Computed values

* MgTiAuPd (F-43m, no. 216): GGA-PBEsol conventional cell volume (16 atoms) 257.4 Å³
* LiIrSn4 (I4/mcm, no. 140): r²SCAN conventional cell volume 499.7 Å³, number of formula units Z 4
* Hf3Pd (Pm-3n, no. 223): GGA-PBEsol conventional cell volume 153.2 Å³, number of atoms in the cell 8
* Mn15Si26 (I-42d): PBE0 conventional cell volume (164 atoms) 2022 Å³, volume per atom 12.33 Å³
* Ni3RhAl4 (Im-3m, no. 229): PET-OMat-S (machine-learned potential) conventional cell volume 200.0 Å³, number of formula units Z 2, volume per atom 12.50 Å³
* Nb5S2 (I4/mmm, no. 139): r²SCAN+D4 conventional cell volume (14 atoms) 241.2 Å³, volume per atom 17.23 Å³
* Tl4Mg3SnF12 (Im-3m, no. 229): r²SCAN conventional cell volume (40 atoms) 604.0 Å³
* AlB3N4 (Imm2, no. 44): PET-OMAD-S+D3(BJ) (machine-learned potential) conventional cell volume (Z = 2) 163.4 Å³
* Ba2FeRuO6 (Fm-3m, no. 225): r²SCAN+U conventional cell volume (40 atoms) 516.8 Å³
* MgPo (F-43m): GGA-PBEsol conventional cell volume (8 atoms) 291.9 Å³, volume per atom 36.49 Å³
* Be3V2O8 (P-4, no. 81): r²SCAN conventional cell volume (Z = 1) 133.1 Å³, volume per atom 10.24 Å³
* TiTaWAl (F-43m): EAM (force field) conventional cell volume 283.7 Å³, number of formula units Z 4, volume per atom 17.73 Å³